orthorhombic CaAgO2 (No. 67), (2 0 1) face, outermost layer O, subsurface Ca2Ag2O2 by r²SCAN -> outer atoms move out from slab middle (O) -0.02 Å
LaCu2Si3 (P6/mmm) by HSEsol (remark: without LO-TO splitting) -> highest zone-center phonon 357 cm⁻¹
triclinic MgAl2Si6O16 (No. 1) by r²SCAN (remark: without LO-TO splitting) -> highest zone-center phonon 1213 cm⁻¹
hexagonal TaCu5 (No. 189) by RPA@r²SCAN -> energy relative to the P4/mmm structure 41.19 meV/atom
triclinic RbCu2SnCl8 (No. 2) by r²SCAN+U+rVV10 -> mean field temperature 288 K, Curie Weiss temperature 226 K, magnon bandwidth 563 meV, fastest magnon speed 31 km/s
triclinic Pb2(Se2)(SeH)2 (No. 1) by r²SCAN shifted to the HSE06 gap+SOC -> refractive index at long wavelengths 3.17, electronic permittivity 10.1, refractive index at 589 nm 4.02, birefringence at long wavelengths 0.494, birefringence at 589 nm 1.173, onset of direct absorption at 1 per μm 1.26 eV
monoclinic Sr3Rh2Bi4 (No. 12) by r²SCAN+rVV10 -> permittivity at 633 nm (ε1) 1.0, permittivity at 633 nm (ε2) 13
monoclinic Ca3TmSb3 (No. 9) by r²SCAN+rVV10 -> electrons per atom (filled shells, Tm 5d) 2.0, electrons per atom (filled shells, Sb 5s) 1.7, band centre from the valence band top (filled shells, Sb 5s) -8.96 eV, electrons per atom (filled shells, Sb 5p) 4.6, band centre from the valence band top (filled shells, Sb 5p) -2.07 eV
monoclinic Pb2CoPuO6 (No. 12) by r²SCAN+U -> hole mass (along b) 2.4 m_e, hole mass (at 14° from the normal to the ab plane) 4.2 m_e, hole mass (at 14° from a) 9.9 m_e
hafnon (HfSiO4), Si monovacancy by r²SCAN (remark: v_Si(-4) may not be converged; v_Si can rearrange into a lower defect) -> metastable transition level above valence band (-3/-4) 2.11 eV
hexagonal LaAu2Zn3 (No. 191) by Eliashberg theory (on r²SCAN's linear response, with PBEsol's spin-orbit correction) -> Sommerfeld coefficient γ in r2SCAN, with any correction for spin-orbit coupling 15.24 mJ/(mol K²), superconducting temperature by anisotropic Eliashberg theory in r2SCAN, with any correction for spin-orbit coupling 6.4 K, electron-phonon coupling λ 1.04, superconducting temperature by isotropic Eliashberg theory 5.8 K, spread of the superconducting gap over the Fermi surface in r2SCAN, with any correction for spin-orbit coupling 70 %, London penetration depth without defects in r2SCAN, with any correction for spin-orbit coupling 55 nm
beta-SrAl2O4 (No. 173) by r²SCAN -> electron effective mass 0.44 electron masses